DFT results

| Formula | Space group | Case | Method | Result |
|---|---|---|---|---|
| AgBSe2 | Cc | - | r²SCAN+rVV10 | total magnetic moment per atom 0.00 Bohr magnetons per atom |
| CaNiGa3 | I4mm | - | r2SCAN meta-GGA | plasma frequency ω_p 5.86 eV; v_F,rms 7.26 ×10⁵ m/s; ρλ 10.9 ×10⁻¹⁶ Ω m²; lowest free-carrier plasma energy 5.73 eV; max. plasma freq. 5.92 eV; resistivity scaling figure of merit ρλ for the best axis 10.3 ×10⁻¹⁶ Ω m² |
| NiRhAl2 | P4/mmm | - | r2SCAN meta-GGA | principal EFG component V_zz at the Ni site -0.40 ×10²¹ V/m²; η_Q(Ni) 0.00; unsigned quadrupole coupling constant (QCC) of Ni 1.57 MHz; highest nuclear quadrupole resonance frequency of nickel 0.785 MHz; principal EFG component V_zz at the Rh site 2.65 ×10²¹ V/m²; η_Q(Rh) 0.00 |
| Cs6Ga12Ge13Si4Sb5 | F-43m | (111) surface plane | r²SCAN+rVV10 | surface energy σ 0.60 J m⁻² |